{"formula": "Mn5AgGe4 (manganese silver germanide)", "sg": "P-3", "xc": "DFT-r2SCAN", "cell volume V [Å³]": 1213, "number of atoms in the cell": 80}